{"compound": "Au7Pd", "space_group": "Fm-3m, No. 225", "method": "r2SCAN", "4d orbital population per Pd atom (occupied states)": 9.5, "occupied Pd 4d band centre relative to EF [eV]": -2.07, "5d orbital population per Au atom (occupied states)": 9.8, "occupied Au 5d band centre relative to EF [eV]": -4.16}